| Formula | Space group | Functional | Remark | Result |
|---|---|---|---|---|
| SrZn2N2 | P-3m1 | r2SCAN | - | unit-cell volume (5 atoms) 67.05 Å³ |
| AsNO | Cc | optB86b-vdW | - | cell volume (12 atoms) 179.6 Å³ |
| MoPd6Al | P4/mmm | HISS | doubtful | volume of the conventional unit cell 118.0 Å³; number of atoms in the cell 8 |
| RbCsAgAu3P2 | Cm | PET-OMat-S (machine-learned potential) | - | unit cell volume (Z = 2) 547.2 Å³ |
| SiGe | Imm2 | PBEsol | - | conventional cell volume 255.2 Å³; number of formula units Z 6 |
| TiIr | Cmmm | r2SCAN | - | conventional cell volume 118.6 Å³; number of formula units Z 4 |
| Th3P4-type La3S4 | - | RPBE | - | volume of the conventional unit cell 689.1 Å³; number of formula units Z 4 |
| Sr3InCrO6 | R-3c | PBE+U | - | volume of the unit cell (hexagonal axes, Z = 6) 943.1 Å³ |
| Mn2ZnN | R3m | r2SCAN | - | volume of the conventional unit cell (hexagonal axes) 144.2 Å³; number of formula units Z 3 |
| AlVRe2 | F-43m | PBEsol | - | conventional cell volume 223.5 Å³; number of formula units Z 4 |
| LuZrBe2Si2 | P-3m1 | r2SCAN | - | volume of the conventional unit cell (6 atoms) 91.86 Å³; volume per atom 15.31 Å³ |
| LaNiGe2 | Cmcm | r2SCAN | - | cell volume V 309.3 Å³; number of atoms in the cell 16; volume per atom 19.33 Å³ |
| vacancy-ordered double perovskite Cs2WCl6 | - | PET-OMat-S (machine-learned potential) | - | conventional cell volume (Z = 4) 1191 Å³ |
| Mg4MnSe5 | I-4 | r2SCAN+rVV10 | - | cell volume (Z = 2) 516.6 Å³ |
| TaVC2 | R-3m | r2SCAN | - | cell volume V (hexagonal axes) 120.9 Å³; number of atoms in the cell 12; volume per atom 10.08 Å³ |
| rocksaline MgWN2 | - | HSE06 | - | unit cell volume 76.76 Å³; number of formula units Z 2 |